Computed values

| compound | space group | case | method | result | experimental value |
|---|---|---|---|---|---|
| Au5Sc (10-10) surface | P-62m | thickness t = 13.0 Å | HSE06 | density of electronic states g(E) within roughly 0.2 eV on either side of the Fermi level 0.347 states/eV per atom | - |
| TiAg3CsSe4 | P-43m | - | r²SCAN+rVV10 | enthalpy of formation -0.73 eV atom⁻¹ | - |
| C7H7ClN2 | P-1 | - | r²SCAN+rVV10 | enthalpy of formation -0.11 eV atom⁻¹ | - |
| Rh5AgSe8 | F-43m | Te on the Se site (TeSe) (next to 4 Rh), with 12.5% tellurium | r2SCAN | density of electronic states g(E) within roughly 0.4 eV on either side of the Fermi level 0.498 states/eV per atom | - |
| orthorhombic BaSiN2(010) with a bcc Li(110) overlayer | - | - | r²SCAN+rVV10 | d_min (film–substrate) 2.02 angstrom; interface dipole potential 3.28 eV | - |
| Fr2VOF4·H2O | C2/c | - | r²SCAN+U | density-of-states mass of conduction electrons 5.5 mₑ; effective density of states in the conduction band at 300 K 3.2e+20 per cm³; ΔE to next CB (same spin) 0.01 eV; opposite-spin CB edge relative to the overall CB minimum 0.76 eV; density of states effective mass of holes 23 mₑ; valence-band effective DOS at 300 K 2.8e+21 per cm³ | - |
| Na2GeO3 | Cmc21 | - | r2SCAN | optical dielectric constant 2.57; ionic dielectric constant 3.13; refractive index 1.60; optical anisotropy Δn 0.023; reflectivity below the band gap 0.054; electronic contribution to the polarizability 6.77 Å³ per formula unit | refractive index 1.59 (orthorhombic, at 589 nm) |
| La2SF4 | P4_2/mnm | - | r2SCAN | me* 2.80 mₑ | - |